Crystal & Symmetry & Method & Result \\
\hline
HfTi$_{3}$O$_{8}$ & P-4m2 & r²SCAN+U & net moment per formula unit 0.00 μB \\
Sc5Ge2S3 & C2/m & r2SCAN meta-GGA & total magnetic moment 0.00 μB per formula unit \\
Na$_{5}$Cu$_{3}$Ti$_{4}$O$_{12}$ & C2/m & r2SCAN meta-GGA & total spin moment per formula unit 0.00 μB \\
MgAl$_{2}$Te$_{4}$ & I-4 & r²SCAN+rVV10 & total magnetization per formula unit 0.00 Bohr magnetons \\
CuMnTeO$_{6}$ & Pnn2 & r²SCAN+U & total magnetic moment per formula unit 2.00 μB \\
L10 CoNi & P4/mmm & rev-vdW-DF2 & total magnetic moment per formula unit 2.27 μB \\
UFe2P2 & P4/nmm & DFT (PBEsol) & total spin moment 0.24 μB/formula unit \\
trigonal lanthanum scandium borate & - & r2SCAN meta-GGA & net moment per formula unit 0.00 μB \\
Sc$_{2}$GeSe$_{5}$ & R-3m & r²SCAN+rVV10 & magnetic moment 0.00 μB per formula unit \\
In$_{4}$SbS$_{3}$ & I4/mmm & r²SCAN+rVV10 & magnetic moment per formula unit 0.00 μB \\
LiCdIn2 & P4/mmm & r2SCAN meta-GGA & net moment per formula unit 0.00 μB \\
cubic Sc2O3 & Ia-3 & r2SCAN meta-GGA & net magnetic moment 0.00 μB per formula unit \\